DFT results

1. orthorhombic Hf₃Cr₂In₃ intermetallic [Immm, No. 71], antiferromagnetic order between adjacent (110) planes: r2SCAN (remark: doubtful: it includes the strain energy of another functional's geometry) energy relative to the ferromagnetic start 4.66 meV per Cr atom